DFT results

[DFT-PBEsol] FeGa2Te4 (space group P-42m), neutral vacancy on the Te sublattice, 28 atoms per supercell (remark: not the ground state): average nearest-neighbor outward relaxation at the defect site = -0.336 Å, maximum host-atom displacement = 0.657 Å
[hybrid DFT (HSE06)] CsNa2Pb2Cl7 (space group I4/mmm): calculated smallest direct gap = 3.05 eV
[DFT (r2SCAN)] Rh3CdIn2 (space group P4/mmm): volume per atom = 16.4 Å3/atom
[DFT-PBE] Pt2In5 (space group Cmcm): volume per atom = 23.3 Å3/atom